Ra2AmOsO6 (Fm-3m)
functional: r²SCAN
CIELAB lightness L*: 44
a* value: -10
CIELAB yellow-blue coordinate b*: -3
CIELAB chroma: 10

WAlB₄ (Immm)
functional: r²SCAN
CIELAB lightness L*: 70
a* value: 2
CIELAB yellow-blue coordinate b*: -1
CIELAB chroma: 2

V₈Cr₂Ir (C2/m)
functional: r²SCAN
CIELAB lightness L*: 81
a* value: 1
CIELAB yellow-blue coordinate b*: 3
CIELAB chroma: 3

RhRuO₄ (I4₁md)
functional: r²SCAN
CIELAB lightness L*: 61
a* value: 9
CIELAB yellow-blue coordinate b*: 5
CIELAB chroma: 10

La₂Cu₄ZnSn (P3̄m1)
functional: r²SCAN
CIELAB lightness L*: 77
a* value: 5
CIELAB yellow-blue coordinate b*: 5
CIELAB chroma: 8

TaCu₄Zn₅ (P4/mmm)
functional: r²SCAN
CIELAB lightness L*: 78
a* value: 7
CIELAB yellow-blue coordinate b*: 7
CIELAB chroma: 10

La5Y3S8 (R-3m)
functional: r²SCAN
CIELAB lightness L*: 73
a* value: 14
CIELAB yellow-blue coordinate b*: 24
CIELAB chroma: 28

palladium ditelluride (Pa3̄)
functional: r²SCAN
CIELAB lightness L*: 79
a* value: -1
CIELAB yellow-blue coordinate b*: 5
CIELAB chroma: 5

Ta₄Ir (I4/m)
functional: r²SCAN
CIELAB lightness L*: 82
a* value: -1
CIELAB yellow-blue coordinate b*: 3
CIELAB chroma: 3

Sr₂Pd₃PtZn₄ (P4̄m2)
functional: r²SCAN
CIELAB lightness L*: 85
a* value: -2
CIELAB yellow-blue coordinate b*: 12
CIELAB chroma: 12

YRu₂Al₁₀ (Cmcm)
functional: r²SCAN
CIELAB lightness L*: 81
a* value: 0.00
CIELAB yellow-blue coordinate b*: 2
CIELAB chroma: 2

AuIn₃Ga₃Ge₂ (P6̄2m)
functional: r²SCAN
CIELAB lightness L*: 92
a* value: -1
CIELAB yellow-blue coordinate b*: 0.00
CIELAB chroma: 1

Ca₂Rh₅GaSi₂ (P4/mbm)
functional: r²SCAN
CIELAB lightness L*: 77
a* value: -1
CIELAB yellow-blue coordinate b*: 8
CIELAB chroma: 8

PtCuAuIn (I4̄m2)
functional: r²SCAN
CIELAB lightness L*: 77
a* value: 5
CIELAB yellow-blue coordinate b*: 1
CIELAB chroma: 6

Y₂MgCu (Cmcm)
functional: r²SCAN
CIELAB lightness L*: 77
a* value: 2
CIELAB yellow-blue coordinate b*: -2
CIELAB chroma: 3

Ag₂Au₂Bi (C2/m)
functional: r²SCAN
CIELAB lightness L*: 86
a* value: -1
CIELAB yellow-blue coordinate b*: 5
CIELAB chroma: 5

LaPt₂Ge₂ (P4/nmm)
functional: r²SCAN
CIELAB lightness L*: 72
a* value: 8
CIELAB yellow-blue coordinate b*: 2
CIELAB chroma: 8

YTaCo2 (P4/mmm)
functional: r²SCAN
CIELAB lightness L*: 77
a* value: 0.00
CIELAB yellow-blue coordinate b*: 2
CIELAB chroma: 2

VCr₂Ge (P4₂/mmc)
functional: r²SCAN
CIELAB lightness L*: 80
a* value: 0.00
CIELAB yellow-blue coordinate b*: 0.00
CIELAB chroma: 0.00

Y₄AuS₂ (Cmcm)
functional: r²SCAN
CIELAB lightness L*: 68
a* value: 2
CIELAB yellow-blue coordinate b*: 5
CIELAB chroma: 5

CaNi₂Al (P6₃/mmc)
functional: r²SCAN
CIELAB lightness L*: 76
a* value: 1
CIELAB yellow-blue coordinate b*: -2
CIELAB chroma: 2

LaNiCu (Pmma)
functional: r²SCAN
CIELAB lightness L*: 80
a* value: 2
CIELAB yellow-blue coordinate b*: 3
CIELAB chroma: 3

Ba₂Zn₁₅Al₂ (R3̄m)
functional: r²SCAN
CIELAB lightness L*: 89
a* value: 0.00
CIELAB yellow-blue coordinate b*: 0.00
CIELAB chroma: 0.00

Zr₃Pd₂Zn (P4mm)
functional: r²SCAN
CIELAB lightness L*: 79
a* value: 1
CIELAB yellow-blue coordinate b*: 1
CIELAB chroma: 1